DFT results

Within r²SCAN+U+rVV10, V2WO7 in P-1, triclinic is found to have a maximum local moment m_max of 0.94 μ_B, a magnetization of 0.22 T and an energy gain of the FM state over the most stable alternative spin configuration of 1 meV per magnetic atom. TaB2F8 in C2/m, monoclinic was studied in hybrid DFT (HSE06) (remark: doubtful: a missing or small moment may come from starting with too little spin, or none), where its computed band gap E_g equals 0.0 eV. BaCaAu2 in P63/mmc, hexagonal was studied in DFT (r2SCAN), where its worst-axis resistivity scaling figure of merit ρ_0 × λ equals 35.1 ×10⁻¹⁶ Ω m². Within DFT (r2SCAN), Ca5Au2N4 in P4/ncc, tetragonal is found to have a shear modulus μ of 34.7 GPa, a Young's modulus E of 89.8 GPa, a Poisson's ratio of 0.29, a crystallographic density D_x of 5.23 g/cm³, a bulk modulus of elasticity of 70.9 GPa and a universal anisotropy factor A_U of 0.52. V2CrNi6 in C2/m, monoclinic was studied in DFT (r2SCAN), where its worst-axis resistivity scaling figure of merit ρ_0 × λ equals 22.5 ×10⁻¹⁶ Ω m². Holes in BeCdSn2P4 in I-4 was studied in HSE06 with spin–orbit coupling, where its largest ratio of power factor to scattering time at 300 K equals 11 ×10¹⁰ W/(m K² s), its largest ratio of power factor to scattering time at 600 K equals 38 ×10¹⁰ W/(m K² s) and its largest ratio of power factor to scattering time at 900 K equals 72 ×10¹⁰ W/(m K² s). Within hybrid DFT (HSE06), the Si(Hf)–v(Hf) complex in HfZrO4 in Pc, monoclinic (compositionally ordered alloy) (remark: Si_Hf–v_Hf(-4) may not be converged) is found to have a metastable ε(3-/4-) − E_v of 1.51 eV and a metastable E_c − ε(3-/4-) of 4.07 eV. SrCoAs2O7 in P21/c, monoclinic (T/K = 300) was studied in r²SCAN+U, where its intragranular κ_lat along the a axis (grain size 100 nm) equals 2.1 W/mK, its b-axis lattice thermal conductivity of a single 100 nm grain equals 1.9 W/mK and its lattice thermal conductivity along the c axis within a single 100 nm grain equals 1.8 W/mK. GeSi3 in P-4m2, tetragonal was studied in GW (G0W0 from r²SCAN), where its computed smallest direct band-gap energy E_g,dir equals 1.35 eV, its QP weight at the VBM equals 0.78, its Z_CBM equals 0.79, its computed E_gap with SO coupling equals 1.04 eV and its computed smallest direct gap including spin–orbit coupling (SOC) equals 1.31 eV. Li2TlLaBr6 in R3, rhombohedral was studied in r²SCAN+rVV10, where its computed smallest direct gap including spin–orbit coupling (SOC) equals 3.41 eV. Within hybrid DFT (HSE06), Mg3WN4 in Pmn21, orthorhombic is found to have a computed smallest direct band-gap energy E_g,dir of 4.99 eV. Within DFT (r2SCAN), Al2SiSe in I-42d, tetragonal (T/K = 300) is found to have a median mean free path of heat carriers of 120 nm, a median v_g (heat carriers) of 2.9 km/s and a median τ of heat-carrying phonons of 34 ps. The Zn(Ga)–v(Ga) complex in CuAu-I ordered InGaAs2 in P-4m2, tetragonal (compositionally ordered alloy) was studied in hybrid DFT (HSE06) (remark: Zn_Ga–v_Ga(-2) is lower with its parts further apart; the host may rearrange around Zn_Ga–v_Ga(-2); Zn_Ga–v_Ga can rearrange into a lower defect; v_Ga can rearrange into a lower defect), where its complex binding energy for Zn(Ga) (q = -1) + v(Ga) (q = -1) -> (Zn(Ga)–v(Ga)) (q = -2) (positive if bound) equals -0.06 eV. NaTbO2 in I41/amd, tetragonal (under biaxial strain of -0.5% in the (001) plane) was studied in hybrid DFT (HSE06), where its magnetic moment per atom equals 1.5 μB per atom. Within DFT (r2SCAN), CdZnTe2 in C2/m is found to have a shear modulus μ of 18 GPa and a Young's modulus E of 46 GPa. amorphous Sn68In21Al11 oxide was studied in r²SCAN+rVV10 (remark: a learned potential made the glass), where its mass density ρ_m equals 6.42 g/cm³. Within DFT (r2SCAN), a dilute P impurity in A15 Cr3Ge (remark: it replaces Ge; with a chemical potential of -0.03 eV for the replaced atom) is found to have a solution energy E_sol (elemental solute reference) of -0.58 eV. the (001) V4Al5 surface in I4/mmm, tetragonal (7.1-Å-thick slab) was studied in DFT (r2SCAN), where its E_surf equals 1.9 J/m^2. Ge in place of Si at the interface of C49-TiSi2(021) on Si(110) (1.19×10¹⁴ per cm²) was studied in DFT (r2SCAN) (remark: the contact is strongly strained; an idealized interface; this method failed its lab check), where its energy on the substitutional site in the interior of Si relative to the main interface site equals 0.15 eV, its E(Si site, 5th atomic layer of Si) − E(main interface site) equals 0.15 eV, its energy at the substitutional site in the third Si atomic layer relative to the main interface site equals 0.12 eV, its substitutional impurity energy in the second atomic plane of silicon, referenced to the principal interface site equals 0.09 eV, its E(Si site, 1st atomic layer of Si) − E(main interface site) equals 0.00 eV and its segregation-profile energy at the Si site in the bulk-like region of C49-TiSi2, zero at the main interface site equals 0.38 eV. Sr2AgZn in Amm2, orthorhombic was studied in DFT-PBEsol, where its lowest zone-centre optic mode frequency (negative when imaginary) equals 84.14 1/cm. Li2CN2 (101) (I4/mmm) on BaGeO3 (001) (P212121) was studied in r²SCAN+rVV10, where its work of separation equals 0.71 J/m^2, its shortest interatomic distance across the interface equals 1.90 Å and its interfacial dipole equals 1.02 eV. Within DFT (r2SCAN), La2Ir2Ag in Immm, orthorhombic is found to have a reflectance at a wavelength of 450 nm of 46 %, a reflectance at a wavelength of 550 nm of 47 %, a reflectance at a wavelength of 633 nm of 50 % and a reflectance at a wavelength of 650 nm of 52 %. Within DFT (r2SCAN), YZrZn2 in P4/mmm, tetragonal is found to have a magnetic moment per atom of 0.0 μB per atom. PdRuIr2Te8 in P21/m, monoclinic was studied in r²SCAN+rVV10, where its formation energy per atom equals -0.3 eV atom⁻¹.